DFT results

[r2SCAN+rVV10] H4N2SO2 in Fdd2: E_above_hull = 144 meV per atom, energy of cohesion = 3.71 eV atom⁻¹, density = 1.94 g/cm^3; vs expt.: density 1.807 g/cm³
[r2SCAN] Ba8Bi4O17 in I4mm: E_above_hull = 45 meV per atom, energy of cohesion = 4.69 eV atom⁻¹, density = 6.82 g/cm^3, spin-orbit-corrected formation energy per atom = -2.084 eV atom⁻¹